{"compound": "CuMnSn2Te5", "space_group": "Cmc21", "method": "r2SCAN+rVV10", "volume per atom [Å^3/atom]": 28.1}
{"compound": "Al3NiRhPt", "space_group": "#99", "system": "+2.4% axial strain in the [110] direction", "method": "SevenNet-l3i5 (machine-learned potential)", "strain energy [meV atom⁻¹]": 1.966, "axial stress under uniaxial loading (tensile positive) [GPa]": 2.042}
{"compound": "Ca2AlNbO6", "space_group": "P21/c", "system": "(11-2) surface", "method": "r2SCAN", "specific surface energy [J/m²]": 1.51}
{"compound": "hematophanite-type Fe3Pb4O8Br", "method": "r2SCAN+U", "volume per atom [Å^3/atom]": 15.1}